DFT results

Q: What does r2SCAN give for Ca₂N in R3̄m (spin-orbit: if heavy)?
A: The ρph(300 K) along the best-conducting direction (r2SCAN, SOC-corrected where applicable) is 6.71 μΩ cm, the r2SCAN electrical resistivity anisotropy ratio (max/min, including any SOC correction) is 21.25, the r2SCAN Ziman electron-phonon resistivity at 77 K, SOC-corrected where applicable is 0.88 μΩ cm, the temperature coefficient of the phonon-limited resistivity at room temperature (r2SCAN, with any spin-orbit correction) is 0.410 % per K, the r2SCAN Drude scattering time τ of electrons at room temperature, including any SOC correction is 62.6 fs and the plasma frequency ωp (r²SCAN, with any spin-orbit correction) is 2.82 eV.

Q: What does r2SCAN give for Mg2ZnAl3 in P63/mmc (spin-orbit: if heavy)?
A: The ρph(300 K) along the best-conducting direction (r2SCAN, SOC-corrected where applicable) is 9.44 μΩ cm, the r2SCAN electrical resistivity anisotropy ratio (max/min, including any SOC correction) is 1.60, the r2SCAN Ziman electron-phonon resistivity at 77 K, SOC-corrected where applicable is 1.51 μΩ cm, the temperature coefficient of the phonon-limited resistivity at room temperature is 0.375 % per K, the r2SCAN Drude scattering time τ of electrons at room temperature, including any SOC correction is 9.9 fs and the plasma frequency ωp (r²SCAN, with any spin-orbit correction) is 6.78 eV.